{"formula": "Li3Co2VO6", "sg": "C2", "xc": "r2SCAN+U", "unit cell volume (24 atoms) [Å³]": 214.1}
{"formula": "Cu3Zn3In", "sg": "P-3m1, no. 164", "xc": "r²SCAN", "unit cell volume [Å³]": 996.1, "number of formula units Z": 10}
{"formula": "ordered Ga1.5Al0.5NP", "sg": "Amm2, no. 38", "xc": "HISS", "unit-cell volume [Å³]": 240.4, "number of atoms in the cell": 16}
{"formula": "ordered Si0.125Ge0.875", "sg": "P3m1, no. 156", "xc": "vdW-DF2", "cell volume V [Å³]": 208.1, "number of atoms in the cell": 8, "volume per atom [Å³]": 26.01}
{"formula": "Mg2HgZnO4", "sg": "P4/mmm, no. 123", "xc": "PBEsol", "cell volume [Å³]": 89.48, "number of formula units Z": 1}
{"formula": "Mg2Zn3CdSe4Te2", "sg": "Cm, no. 8", "xc": "HSE06", "conventional cell volume (Z = 2) [Å³]": 654.4, "volume per atom [Å³]": 27.27}
{"formula": "BaSrCaONF", "sg": "Pnma", "xc": "HSE06", "volume of the conventional unit cell [Å³]": 434.9, "number of atoms in the cell": 24, "volume per atom [Å³]": 18.12}
{"formula": "Hf3C", "sg": "P6322, no. 182", "xc": "SCAN", "conventional cell volume [Å³]": 141.5, "number of formula units Z": 2}
{"formula": "Ti2AlSi2", "sg": "Immm, no. 71", "xc": "r²SCAN", "cell volume (Z = 2) [Å³]": 149.2}
{"formula": "Nb2NiAl8", "sg": "P4/mmm, no. 123", "xc": "LDA", "unit cell volume [Å³]": 165.1, "number of formula units Z": 1}
{"formula": "ReFePt", "sg": "P3m1, no. 156", "xc": "PBEsol", "remark": "not the ground state", "cell volume V [Å³]": 40.42, "number of formula units Z": 1}
{"formula": "VWSi2C4", "sg": "P3m1, no. 156", "xc": "MS-PBEl", "unit cell volume [Å³]": 89.98, "number of atoms in the cell": 8, "volume per atom [Å³]": 11.25}